At the rev-vdW-DF2 level, a 2D slab of ZrGeSSe₃ in Cmc2₁, No. 36 (layer count 2) shows a surface electron affinity of 4.3 eV.
According to DFT-HSE06, CuSrO₆I in P312, No. 149 (ε_[11̄00] = -0.75%, uniaxial) has a lowest optical phonon at the zone centre (negative if imaginary) of 120.7 cm⁻¹.
According to r2SCAN+rVV10, amorphous Al₀.₇₈Si₀.₂₂O₀.₆₄N₀.₆₄ (remark: a learned potential made the glass; this method failed its lab check; its conductivities tend to be low) has a Allen-Feldman thermal conductivity (100 K) of 0.548 W/(m K), a Allen-Feldman thermal conductivity (150 K) of 0.892 W/(m K), a Allen-Feldman thermal conductivity (200 K) of 1.16 W/(m K), a Allen-Feldman thermal conductivity (250 K) of 1.35 W/(m K), a Allen-Feldman thermal conductivity (400 K) of 1.68 W/(m K) and a Allen-Feldman thermal conductivity (500 K) of 1.79 W/(m K).
At the PET-OMat-S (machine-learned potential) level, Pd₃Mg in P6₃/mmc, No. 194 shows an elastic constant C44 of 27.44 GPa, a Poisson's ratio (Hill average) of 0.396, a longitudinal speed of sound in a polycrystal of 4.260 km/s, a transverse speed of sound in a polycrystal of 1.767 km/s and an elastic Debye temperature of 237.9 K.
According to DFT-r2SCAN, Ti3WRu3Co in P4mm has a density of states within about 0.2 eV of the Fermi level of 0.375 states/eV per atom, a spin polarisation near the Fermi level of 15.55 %, a shear modulus (Hill average) of 112.3 GPa, a Young's modulus (Hill average) of 290.5 GPa, an elastic constant C11 of 404.2 GPa and an elastic constant C12 of 138.0 GPa.
At the DFT-r2SCAN level, AlAgCu₂Y₄ in R3̄m, No. 166 shows a field gradient's asymmetry (Al) of 0.00, a quadrupole coupling size (Al) of 1.91 MHz and a highest NQR line (Al) of 0.572 MHz.
According to DFT-HSE06, C5H5N5 in P21/c has a theoretical band gap of 5.1 eV.
At the DFT-r2SCAN level, LaBiSnO6 in P-31c (at 300 K) shows a lattice thermal conductivity of 6.2 W/(m K), an isotopically pure lattice thermal conductivity of 6.2 W/(m K), a lattice thermal conductivity in 100 nm grains of 4.2 W/(m K), a lattice thermal diffusivity of 2.8 mm²/s, an isochoric heat capacity of 2.19 MJ/(m³ K) and a heat capacity weighted anharmonic linewidth percent of frequency of 1.3.
According to MACE-MPA-0 (machine-learned potential), La₂MgGeO₆ in C2/m, No. 12 has a formation energy of -3.0 eV/atom.
According to DFT-r2SCAN, Fr3KCd2F9 in P-3m1 has a magnetisation of 0.039 T and a spin polarisation at Fermi level of -100 %.
According to DFT-r2SCAN, SrIrF6 in R-3 has an energy above hull of 34 meV/atom, a cohesive energy of 4.42 eV/atom, a density of 5.12 g/cm³ and a formation energy with spin-orbit coupling of -2.681 eV/atom.
According to DFT-PBEsol, the tin sesquiselenide (010) surface in Pnma, No. 62 (8.0 Å thick) (remark: doubtful: the cells may differ in a second way, such as a distortion that only some of them made, so their differences needn't come from the stated change) has a surface electron affinity of 4.2 eV.